Simulation summary

Task: estimate the r2SCAN result for tetragonal Ti2MoB2 (space group P4/mbm, tetragonal) (partner: Cu(111)).
Answer: work of adhesion to Cu(111) by r2SCAN 3.23 J/m² and wetting ratio with Cu(111) by r2SCAN 1.03